1. CoI3 in C2/m, neutral H_i, 32-atom host supercell: DD-r²SCANH calculated largest eigenvalue gap in the neighborhood of the Fermi level 1.326 eV, calculated E_LUMO − E_HOMO 1.326 eV, total magnetic moment per cell 1 Bohr magnetons, highest spin moment of any atom 1.163 Bohr magnetons
2. Ca2ZrSnN4 in P2/m, neutral Ca vacancy (site 1 of 2), 32-atom cell: hybrid DFT (HSE06) calculated largest eigenvalue gap in the neighborhood of the Fermi level 1.457 eV, calculated E_LUMO − E_HOMO 0.155 eV, total magnetic moment per cell 2 Bohr magnetons, highest spin moment of any atom 0.398 Bohr magnetons
3. Ca2FePbO6 in P21/c, Na substituting for Ca, 1 in 8: r²SCANh (remark: not the ground state) calculated largest eigenvalue gap in the neighborhood of the Fermi level 1.174 eV, calculated E_LUMO − E_HOMO 1.174 eV, total magnetic moment per cell 15 Bohr magnetons, highest spin moment of any atom 3.490 Bohr magnetons
4. Mg2Zn3S3Te2 in R3m, neutral Zn_i, 30-atom host supercell: DFT (PBEsol) calculated largest eigenvalue gap in the neighborhood of the Fermi level 0.629 eV, calculated E_LUMO − E_HOMO 0.629 eV
5. GeSb2Te4 (GST124), freestanding sheet: DFT (r2SCAN) calculated largest eigenvalue gap in the neighborhood of the Fermi level 0.520 eV, calculated E_LUMO − E_HOMO 0.520 eV
6. CsZnAs in P-6m2, neutral As_i, 36-atom host supercell: hybrid DFT (HSE06) calculated largest eigenvalue gap in the neighborhood of the Fermi level 1.249 eV, calculated E_LUMO − E_HOMO 0.000 eV
7. KGeH3 (potassium germyl) in Pm: hybrid DFT (HSE06) calculated largest eigenvalue gap in the neighborhood of the Fermi level 3.467 eV, calculated E_LUMO − E_HOMO 3.467 eV
8. MgZrNb2O8 in C2, neutral Mg_Nb (site 2 of 2), 24-atom host supercell: hybrid DFT (HSE06) calculated largest eigenvalue gap in the neighborhood of the Fermi level 2.546 eV, calculated E_LUMO − E_HOMO 0.040 eV, total magnetic moment per cell 3 Bohr magnetons, highest spin moment of any atom 0.803 Bohr magnetons